crystal, symmetry, system, theory, result
RhIrAl2, P4/mmm, -, GGA-PBEsol, minimum optical phonon frequency ω_min at the Γ point (imaginary modes negative) 124.4 cm-1; basal-plane resistivity due to electron-phonon scattering at 300 K 5.479 μΩ·cm; c-axis ρ_e-ph at 300 K 5.797 μΩ·cm; electron-phonon coupling constant λ 0.155; mean free path of electrons at 300 K 57.17 nm
HfTiWC2, R3m, -, MACE-MPA-0 (machine-learned potential), minimum optical phonon frequency ω_min at the Γ point (imaginary modes negative) 80.36 cm-1
Al3InN4, Pm-3m, -3% uniaxial strain along [110], DFT-LDA, minimum optical phonon frequency ω_min at the Γ point (imaginary modes negative) 141.5 cm-1
Na2NiO2, Immm, -, GGA-PBEsol, minimum optical phonon frequency ω_min at the Γ point (imaginary modes negative) 139.2 cm-1